DFT results

[PBE+U] VNbO5 (space group #62): unit cell volume (Z = 4) = 485.5 Å³, volume per atom = 17.34 Å³
[r2SCAN+rVV10] TiWO10P2 (space group #85): unit cell volume = 314.4 Å³, number of atoms in the cell = 28, volume per atom = 11.23 Å³
[DFT (r2SCAN)] Ta4Ti3Ra2O18 (space group #14): unit cell volume = 700.4 Å³, number of formula units Z = 2, volume per atom = 12.97 Å³
[PET-OMat-S (machine-learned potential)] ZrHf2Ba3P6 (space group #12): unit cell volume (Z = 2) = 596.5 Å³
[DFT-PBEsol] Ni2Pt (space group #164): unit cell volume (Z = 1) = 36.85 Å³, volume per atom = 12.28 Å³
[DFT-PBE] CsCl-type HgMn (space group #221): unit cell volume (2 atoms) = 36.23 Å³
[DFT (r2SCAN)] Eu6TeO12 (space group R-3): unit cell volume (hexagonal axes, 57 atoms) = 819.7 Å³
[PET-OMAD-S (machine-learned potential)] Cd2MgHg3Zn2S8 (space group C2): unit cell volume (32 atoms) = 739.6 Å³
[optB88-vdW] Sn2TiTe6 (space group #164): unit cell volume (Z = 1) = 290.2 Å³
[WC] orthorhombic ZrCaO3 (space group #62): unit cell volume = 255.3 Å³, number of formula units Z = 4
[r2SCAN+U+rVV10] La5W2O12 (space group C2/m): unit cell volume = 578.7 Å³, number of atoms in the cell = 38
[r2SCAN+rVV10] Pt2Ru (space group #129): unit cell volume (Z = 2) = 87.24 Å³